DFT results

[r2SCAN+U] triclinic Li₂NiIO₆ (P1, triclinic): density = 4.76 g/cm³, energy above competing phases = 15 meV/atom
[DFT-r2SCAN] cubic manganese actinium oxide (MnAcO₃) (Pm3̄m, cubic): density = 8.81 g/cm³, cohesive energy = 6.07 eV/atom, states at Fermi level = 0.10 per eV per atom
[r2SCAN+U] triclinic lithium vanadium oxide (Li₃V₂O₅) (P1̄, triclinic): density = 3.91 g/cm³, energy above competing phases = 33 meV/atom
[DFT-r2SCAN] rhombohedral LiHf₂N₂Cl₂ (R3̄m, rhombohedral): density = 6.93 g/cm³, cohesive energy = 5.63 eV/atom, states at Fermi level = 0.23 per eV per atom
[DFT-r2SCAN] tetragonal Ta-W-Re compound TaWRe (P4mm, tetragonal): density = 18.94 g/cm³, energy above competing phases = 23 meV/atom, cohesive energy = 8.14 eV/atom, states at Fermi level = 0.41 per eV per atom
[DFT-PBE] tetragonal magnesium manganese chromium telluride (Mg₂MnCrTe₄) (I4̄2m, tetragonal): density = 4.23 g/cm³, energy above competing phases = 147 meV/atom, cohesive energy = 2.96 eV/atom, states at Fermi level = 0.57 per eV per atom
[DFT-r2SCAN] Th2PaO6 (Immm): density = 10.14 g/cm³, energy above competing phases = 14 meV/atom, cohesive energy = 7.98 eV/atom
[DFT-PBE] orthorhombic V₂SiB₂ (Pmmn, orthorhombic), no spin: density = 5.20 g/cm³, cohesive energy = 6.26 eV/atom, states at Fermi level = 0.32 per eV per atom
[DFT-PBE] rhombohedral FeTeCl₇ (R3m, rhombohedral): density = 2.07 g/cm³, energy above competing phases = -27 meV/atom, cohesive energy = 2.66 eV/atom
[r2SCAN+rVV10] tetragonal barium cadmium antimonide (BaCd₂Sb₂) (I4/mmm, tetragonal): density = 6.59 g/cm³, energy above competing phases = 47 meV/atom, cohesive energy = 2.73 eV/atom, states at Fermi level = 0.03 per eV per atom
[DFT-r2SCAN] orthorhombic lanthanum palladium germanide (La₂Pd₃Ge₅) (Ibam, orthorhombic): density = 8.15 g/cm³, energy above competing phases = -24 meV/atom, cohesive energy = 4.78 eV/atom, states at Fermi level = 0.36 per eV per atom
[DFT-PBE] orthorhombic magnesium tin fluoride (MgSn₂F₆) (Fdd2, orthorhombic): density = 3.04 g/cm³, cohesive energy = 4.29 eV/atom